Simulation summary

crystal, method, remark, result
CaHf0.75Ti0.25O3/NaTa0.75Nb0.25O3 on SrTiO3(001), a dielectric-dependent hybrid + SOC, -, hole barrier from the first layer into the second -0.0148 eV; calculated first layer's gap 5.10 eV; calculated second layer's gap 4.07 eV
"junction between Ge0.90625Sn0.09375 and GaAs0.4375P0.4375Sb0.125, pseudomorphic on GaAs(110)", HSE06 + SOC, -, hole barrier from the first layer into the second 0.758 eV; calculated first layer's gap 0.366 eV; calculated second layer's gap 1.458 eV
"junction between Sr0.5Ca0.5SnO3 and PbTiO3, pseudomorphic on Sr0.5Ca0.5SnO3(001)", a dielectric-dependent hybrid + SOC, -, hole barrier from the first layer into the second -1.833 eV; calculated first layer's gap 4.622 eV; calculated second layer's gap 2.351 eV
"junction between PbHf0.5Sn0.5O3 and PbSnO3, pseudomorphic on PbSnO3(001)", a dielectric-dependent hybrid + SOC, -, hole barrier from the first layer into the second 0.043 eV; calculated first layer's gap 3.751 eV; calculated second layer's gap 3.003 eV
"junction between KNbO3 and NaTaO3, pseudomorphic on SrTiO3(001)", a dielectric-dependent hybrid + SOC, -, hole barrier from the first layer into the second 0.339 eV; calculated first layer's gap 2.983 eV; calculated second layer's gap 4.452 eV
GaAs0.8125Sb0.1875/Ge on Ge(110), HSE06 + SOC, -, hole barrier from the first layer into the second -0.268 eV; calculated first layer's gap 1.043 eV; calculated second layer's gap 0.716 eV
"junction between Ge and In0.25Ga0.75As, pseudomorphic on GaAs(110)", HSE06 + SOC, -, hole barrier from the first layer into the second 0.431 eV; calculated first layer's gap 0.711 eV; calculated second layer's gap 0.976 eV
"junction between Ge and AlAs0.75P0.25, pseudomorphic on Ge(110)", HSE06 + SOC, -, hole barrier from the first layer into the second 1.34 eV; calculated first layer's gap 0.716 eV; calculated second layer's gap 1.98 eV
"junction between Sr0.5Ca0.5ZrO3 and BaTiO3, pseudomorphic on PrScO3(001)", a dielectric-dependent hybrid + SOC, -, hole barrier from the first layer into the second -0.865 eV; calculated first layer's gap 6.005 eV; calculated second layer's gap 3.127 eV
"junction between Hg0.125Mg0.875S and In0.1875Ga0.8125P, pseudomorphic on GaAs(110)", HSE06 + SOC, -, hole barrier from the first layer into the second -1.680 eV; calculated first layer's gap 3.422 eV; calculated second layer's gap 1.911 eV
"junction between AlN and In0.0625Al0.9375N, pseudomorphic on AlN(0001)", HSE06 + SOC, this method failed a lab check: barrier for holes, hole barrier from the first layer into the second -0.159 eV
"junction between β-Al0.5In0.5GaO3 and β-AlGaO3, pseudomorphic on β-Ga2O3(001)", a dielectric-dependent hybrid + SOC, this method failed a lab check: barrier for holes, hole barrier from the first layer into the second 0.305 eV